Task: estimate the r2SCAN+rVV10 with HSE06 band edges result for I vacancy in BiTeI [P21/m] (in equilibrium with the phases into which the crystal would decompose).
Answer: defect formation energy at mid-gap 0.88 eV